DFT (r2SCAN) run on potassium dichloroiodate (C2/c) finished: conventional cell volume = 605.7 Å³, number of formula units Z = 4